MoB (Cmcm) (lattice fixed to that of NbB) was studied in r2SCAN, where its lowest zone-center optical phonon frequency (negative if imaginary) equals 146.1 cm-1. Within MACE-MPA-0 (machine-learned potential), TaIr2Al (P4/mmm) is found to have a lowest zone-center optical phonon frequency (negative if imaginary) of 76.14 cm-1. Within PET-MAD-S 1.6 (machine-learned potential), L12 ScPt<sub>3</sub> (Pm-3m) (uniaxially strained by +4.5% along [001]) is found to have a lowest zone-center optical phonon frequency (negative if imaginary) of 104.0 cm-1. Within PBEsol, HfSi<sub>5</sub>C<sub>6</sub> (P3m1) is found to have a lowest zone-center optical phonon frequency (negative if imaginary) of -25.67 cm-1. TaSi<sub>3</sub>C<sub>4</sub> (P3m1) was studied in PBEsol, where its lowest zone-center optical phonon frequency (negative if imaginary) equals 83.02 cm-1. Within MACE-MPA-0 (machine-learned potential), NaIn (Fd-3m) (+2.4% biaxial strain in the (001) plane, other dimensions held) is found to have a lowest zone-center optical phonon frequency (negative if imaginary) of 82.38 cm-1. MgCu<sub>2</sub>Ge (Fm-3m) was studied in PBEsol, where its lowest zone-center optical phonon frequency (negative if imaginary) equals 99.33 cm-1. hcp Mg (under 0.5 GPa) was studied in LDA, where its lowest zone-center optical phonon frequency (negative if imaginary) equals 133.0 cm-1. Within PET-OMAD-S (machine-learned potential), RuIr (P4/mmm) (on the lattice of NbIr) is found to have a lowest zone-center optical phonon frequency (negative if imaginary) of 83.71 cm-1. RuNbN<sub>2</sub> (P-6m2) was studied in r2SCAN, where its lowest zone-center optical phonon frequency (negative if imaginary) equals -202.7 cm-1. strontiofluorite (SrF<sub>2</sub>) (under 20 GPa) was studied in PBEsol, where its lowest zone-center optical phonon frequency (negative if imaginary) equals 320.6 cm-1, its κ<sub>l</sub>,avg (300 K) equals 35.49 W/mK and its average κ<sub>L</sub> at 300 K (isotopically pure) equals 35.73 W/mK. Experimentally, SrF2 (cubic, Fm-3m) at ambient pressure has a thermal conductivity of 8.3 W/(m K) (single crystal, 300 K). hexagonal CsMgCl3 (P63/mmc) (+1% biaxial strain in the (0001) plane) was studied in PBE, where its lowest zone-center optical phonon frequency (negative if imaginary) equals 27.76 cm-1 and its average electronic part of the relative permittivity equals 2.591. layered LiRhO<sub>2</sub> was studied in PW91, where its lowest zone-center optical phonon frequency (negative if imaginary) equals 151.2 cm-1. Ca2N (R-3m) (+1.5% biaxial strain in the (0001) plane, other dimensions held) was studied in revPBE, where its lowest zone-center optical phonon frequency (negative if imaginary) equals 160.4 cm-1. Within PBEsol, C40 MoSi<sub>2</sub> is found to have a lowest zone-center optical phonon frequency (negative if imaginary) of 192.9 cm-1. NbCo<sub>2</sub>Ga (P4/mmm) was studied in MACE-MPA-0 (machine-learned potential), where its lowest zone-center optical phonon frequency (negative if imaginary) equals 113.7 cm-1. Within r2SCAN, antifluorite Mg<sub>2</sub>Sn ((001) biaxial strain, ε = +2%) is found to have a lowest zone-center optical phonon frequency (negative if imaginary) of 182.9 cm-1. Within PET-MAD-S 1.6 (machine-learned potential), TaWGe<sub>4</sub> (P4/mmm) is found to have a lowest zone-center optical phonon frequency (negative if imaginary) of 119.2 cm-1. VFe<sub>3</sub>N (P4/mmm) was studied in PBEsol (remark: doubtful), where its lowest zone-center optical phonon frequency (negative if imaginary) equals -71.50 cm-1. HfMoCN (P3m1) was studied in PBEsol, where its lowest zone-center optical phonon frequency (negative if imaginary) equals 142.9 cm-1, its ρ<sub>ab</sub> (phonon-limited, 300 K) equals 27.42 μΩ·cm, its 300 K lattice-scattering resistivity along c equals 264.6 μΩ·cm, its electron-phonon coupling strength λ equals 0.426 and its electron MFP at 300 K equals 4.577 nm. Within PBEsol, TiMoSiC (P6<sub>3</sub>mc) is found to have a lowest zone-center optical phonon frequency (negative if imaginary) of 110.7 cm-1, a ρ<sub>ab</sub> (phonon-limited, 300 K) of 29.91 μΩ·cm, a 300 K lattice-scattering resistivity along c of 26.25 μΩ·cm, an electron-phonon coupling strength λ of 0.422 and an electron MFP at 300 K of 6.018 nm. Within PET-OMat-S (machine-learned potential), PtCuAl<sub>2</sub> (P4/mmm) is found to have a lowest zone-center optical phonon frequency (negative if imaginary) of 79.73 cm-1. TiBr<sub>2</sub> (Fm-3m) was studied in MACE-MPA-0 (machine-learned potential), where its lowest zone-center optical phonon frequency (negative if imaginary) equals 65.90 cm-1. Within EAM (force field), Pt2Cu3 (P-3m1) is found to have a lowest zone-center optical phonon frequency (negative if imaginary) of 68.52 cm-1. Bi2CoFeO6 (R3) was studied in MACE-MPA-0 (machine-learned potential), where its lowest zone-center optical phonon frequency (negative if imaginary) equals 66.40 cm-1. C (R-3m) was studied in LDA, where its lowest zone-center optical phonon frequency (negative if imaginary) equals 16.40 cm-1. Within PET-OMat-S (machine-learned potential), InAuPdSb (P3m1) is found to have a lowest zone-center optical phonon frequency (negative if imaginary) of 63.91 cm-1. Within PBEsol, RuNiSi2 (P4/mmm) is found to have a lowest zone-center optical phonon frequency (negative if imaginary) of 127.4 cm-1. Within PBEsol, 2H-GeC (under 3 GPa) is found to have a lowest zone-center optical phonon frequency (negative if imaginary) of 149.5 cm-1, a κ<sub>l</sub>,avg (300 K) of 272.4 W/mK, a phonon thermal conductivity perpendicular to the c-axis at 300 K of 277.3 W/mK, a c-axis lattice thermal conductivity at 300 K of 262.7 W/mK and an average κ<sub>L</sub> at 300 K (isotopically pure) of 896.6 W/mK. HgZnS<sub>2</sub> (P3m1) was studied in Stillinger-Weber (force field), where its lowest zone-center optical phonon frequency (negative if imaginary) equals 74.46 cm-1. Within PET-MAD-S 1.6 (machine-learned potential), SiTiN<sub>2</sub> (R-3m) is found to have a lowest zone-center optical phonon frequency (negative if imaginary) of 258.0 cm-1. Within PET-MAD-S 1.6 (machine-learned potential), InAuPtSn (P3m1) is found to have a lowest zone-center optical phonon frequency (negative if imaginary) of 68.11 cm-1.